Formula & Space group & Functional & Remark & Result \\
\hline
Pb₂Pt & I4/mcm & AM05 & - & unit cell volume 283.8 Å³; number of formula units Z 4 \\
Zr2NiAl & Pmm2 & optB86b-vdW & - & unit cell volume (Z = 1) 71.27 Å³ \\
K₂CuC₂O₆ & Fdd2 & r2SCAN+U & - & unit cell volume (88 atoms) 1233 Å³; volume per atom 14.01 Å³ \\
HgPb₂Se₃ & P3̄m1 & DFT-PBE & - & cell volume (Z = 1) 168.5 Å³ \\
MoTlCs₂F₆ & Fm3̄m & DFT-PBE & - & unit-cell volume 873.6 Å³; number of formula units Z 4 \\
CoPdOSe & R3m & MACE-MPA-0 (machine-learned potential) & doubtful: it relaxed to a cell whose proportions differ from the given one's by over 8% & volume of the conventional unit cell (hexagonal axes, 12 atoms) 183.7 Å³; volume per atom 15.31 Å³ \\
RuFeLaBaO₆ & I4̄ & DFT-PBEsol & doubtful & cell volume (Z = 2) 243.1 Å³; volume per atom 12.16 Å³ \\
tetragonal CuSrO₂ & - & DFT (r2SCAN) & - & unit cell volume (Z = 1) 52.64 Å³ \\
ErCl₃ (erbium trichloride) & C2/m & DFT (r2SCAN) & - & unit cell volume 1405 Å³; number of formula units Z 12 \\
Cu₄K₃RbO₄ & Imm2 & HSE12s & - & unit cell volume (24 atoms) 539.0 Å³; volume per atom 22.46 Å³ \\
In₂KCsO₂ & Cm & optB88-vdW & - & unit cell volume 311.6 Å³; number of formula units Z 2 \\
Zn7S4TeSe2 & Cm & DFT (r2SCAN) & - & volume of the conventional unit cell 604.9 Å³; number of formula units Z 2 \\
Ga₅Ni & I4/mcm & DFT-PBEsol & - & cell volume V 374.4 Å³; number of atoms in the cell 24 \\
Mo₁₉O₄₈ & P2 & r2SCAN+U & - & conventional cell volume (67 atoms) 1209 Å³ \\
HfAlLaBaO₆ & R3 & DFT (r2SCAN) & - & unit cell volume (hexagonal axes) 380.1 Å³; number of atoms in the cell 30 \\
In4Al2P3As3 & Pmm2 & PBE+D3 & - & cell volume (12 atoms) 305.8 Å³ \\
Ti₃RhSe₆ & R3̄ & DFT (r2SCAN) & - & cell volume V (hexagonal axes, 30 atoms) 595.5 Å³; volume per atom 19.85 Å³ \\
Ta2CrCo & P4/mmm & DFT-PBEsol & - & volume of the unit cell 56.15 Å³; number of atoms in the cell 4 \\
Sn₂LaKO₆ & P4/mmm & TPSS & - & unit cell volume (Z = 1) 136.3 Å³; volume per atom 13.63 Å³ \\
PtSnS₂Te₂ & P2/m & PET-OMAD-S (machine-learned potential) & - & conventional cell volume 141.7 Å³; number of formula units Z 1; volume per atom 23.62 Å³ \\
SnHf₃O₈ & P2 & DFT (r2SCAN) & - & unit cell volume (12 atoms) 144.8 Å³ \\
Ta₂ScYO₈ & P2 & DFT-PBEsol & - & cell volume V (Z = 1) 144.9 Å³ \\
AlScSb₂ & P6₃mc & DFT-PBEsol & - & volume of the unit cell (8 atoms) 219.0 Å³ \\
Cr₄UC₄ & I4/m & DFT-PBEsol & - & unit cell volume 183.6 Å³; number of atoms in the cell 18 \\
CoFeTa₄ & I422 & DFT (r2SCAN) & - & cell volume (12 atoms) 184.5 Å³ \\
VPt & P4/mmm & DFT-PBEsol & - & unit cell volume 27.67 Å³; number of atoms in the cell 2 \\
Cd₂TaTi₃C₂ & P3m1 & PET-MAD-S 1.6 (machine-learned potential) & - & unit cell volume (Z = 1) 119.5 Å³ \\
ZnTa₂O₆ (zinc tantalate) & C2 & hybrid DFT (HSE06) & - & volume of the conventional unit cell (18 atoms) 225.4 Å³; volume per atom 12.52 Å³ \\
Ni₂CoSi₆ & P3̄m1 & DFT (r2SCAN) & - & conventional cell volume 114.4 Å³; number of formula units Z 1 \\
KClF₆ & R3̄ & DFT (r2SCAN) & - & volume of the unit cell (hexagonal axes, 24 atoms) 337.2 Å³ \\
La3RhSn & Pnma & DFT (r2SCAN) & - & unit-cell volume 614.4 Å³; number of atoms in the cell 20 \\
MoNbN₂ & P3̄m1 & DFT (r2SCAN) & - & cell volume V 41.60 Å³; number of formula units Z 1 \\